Formula  Symmetry  Case  Functional  Third-order anharmonic force in classically sampled thermal configurations as a percent of the harmonic force  Four-phonon share of heat-carrying phonon scattering in per cent  Percentage of κ_lat carried by phonon coherences
half-Heusler HfPdSn  F-43m, No. 216  calculated at 300 K  DFT (r2SCAN)  14  4  0.00